Task: estimate the DFT-PBEsol result for a neutral In monovacancy in In₂SnTe (I4̄2d, #122) (32-atom cell, chemical potentials of the pure elements) (remark: doubtful).
Answer: E_f 1.12 eV

Q: What does DFT-r2SCAN give for CsBe4(BO3)3 (Pnma)?
A: The highest phonon frequency ω_max is 1499 cm-1, the highest longitudinal-optic mode frequency at the Brillouin zone centre is 1499 cm-1, the phonon band centre is 622 cm-1, the Debye temperature from the mean phonon frequency is 1192 K, the largest phonon DOS gap is 126 cm-1 and the phonon zero-point energy EZP is 115.6 meV/atom.

Task: estimate the r2SCAN+rVV10 result for Cs4Zr6BBr17 (P-421m).
Answer: E_form -1.78 eV/atom

Q: What does DFT-r2SCAN give for Cs₂P₂S₆ (Immm, #71)?
A: The calculated Kane energy EP of the lowest direct interband transition is 0.00 eV.

Q: What does DFT (LDA) give for a 2D sheet of GeSeTe (P3m1, #156) (N = 3 layers)?
A: The calculated band gap Eg is 0.00 eV.

Task: estimate the HISS result for the (11-20) surface of In2Ga2STe3 (R3m) (10.4 Å film).
Answer: E_vac − EF 4.56 eV

Q: What does strained cells' stresses (r2SCAN+rVV10) give for anorpiment (As2S3) (P-1)?
A: The longitudinal modulus CL as entered in AMSET is 28 GPa.

Task: estimate the DFT-HSE06 result for a Mg–Ga defect pair (Mg_{Si}–Ga_{Si}) in 4H-CSi (remark: another spin is within 0.1 eV).
Answer: total magnetisation (charge state -1) 2 μB

Q: What does DFT-HSE06 give for O-site F in glassy O₀.₆₆₆₇Si₀.₃₃₃₃ (remark: this method failed its lab check; a learned potential made the glass; HSE06 spreads holes too much in silica)?
A: The standard deviation of the (+1/0) charge transition level above the VBM across sites is 0.24 eV, the standard deviation of the (0/-1) charge transition level above the VBM across sites is 0.46 eV and the standard deviation of the (+1/-1) charge transition level above the VBM across sites is 0.12 eV.

Task: estimate the DFT-r2SCAN result for BPdPt₃Sr (P6/mmm, #191).
Answer: C11 246 GPa, C12 113 GPa, C13 108 GPa, C33 275 GPa and C44 46.5 GPa

Task: estimate the r2SCAN with HSE06 band edges result for Ca-site Eu in Ca₂Li₄MgN₆Si₂ (C2/m, #12).
Answer: unpaired-electron count n_unp at a net charge of +1 6, unpaired-electron count n_unp at a net charge of 0 7 and unpaired-electron count n_unp at a net charge of -1 8

Q: What does DFT-PBEsol give for Te₅Tl₂ (I4/m, #87)?
A: The lowest optical-branch frequency at the BZ center (negative for an imaginary mode) is 13.44 cm-1.